Calculated properties

Calculations on La$_{6}$Ru$_{2}$Ag (C2/m) with r²SCAN (remark: metallic, and in good metals electrons carry most of the heat) yield a ratio of bulk modulus to shear modulus of 2.32, a longitudinal wave velocity of 3.00 km s⁻¹, a S-wave velocity V$_{S}$ of 1.57 km s⁻¹, a mean sound velocity v$_{m}$ of 1.75 km s⁻¹, a Θ$_{D}$ of 172 K and a minimum lattice thermal conductivity of 0.37 W/m·K.
Calculations on Y$_{5}$GeS$_{4}$ (I4/m) with r²SCAN yield an ε$_{2}$^inter(3 eV) of 5.6 and an ε$_{2}$^inter(5 eV) of 4.7.
With r2SCAN+U, we obtain for groatite (NaCaMn$_{2}$(HPO$_{4}$)$_{2}$(PO$_{4}$)) a 11 component of the elastic stiffness tensor in Voigt notation of 138 GPa, a 12 component of the elastic stiffness tensor in Voigt notation of 60.3 GPa, a 13 component of the elastic stiffness tensor in Voigt notation of 66.4 GPa, a 22 component of the elastic stiffness tensor in Voigt notation of 158 GPa, a 23 component of the elastic stiffness tensor in Voigt notation of 54.5 GPa and a 33 component of the elastic stiffness tensor in Voigt notation of 133 GPa.
With r²SCAN, we obtain for the 119Sn Mössbauer spectrum of PtCu$_{2}$Sn$_{4}$ (R$\bar{3}$m) an average Mössbauer isomer shift (IS) referenced to CaSnO$_{3}$ or SnO$_{2}$ of 2.14 mm/s.
With r2SCAN with HSE06 band edges, we obtain for Se vacancy in Ag2HgSiSe2S2 (Fmm2) (in the growth that favours it most) (remark: further charges may be stable) a ΔH$_{f}$ (E$_{F}$ = E$_{VBM}$ + E$_{g}$/2) of 1.27 eV.
With HSE06, we obtain for a (11-20) film of SrNiSi2 (about 10 Å thick (on the ordered crystal's own axes)) (remark: doubtful) a N(E) within ~0.2 eV of E$_{F}$ of 0.329 states/eV per atom.
With r²SCAN, we obtain for the (10-11) surface of Sc2RuZn3 (R-3m) (ending in half a plane of Sc over RuZn2) a work function Φ of 3.2 eV.
With r2SCAN+rVV10, we obtain for Sr3SbN (P63/mmc) a formation energy per atom of -1.2 eV/atom.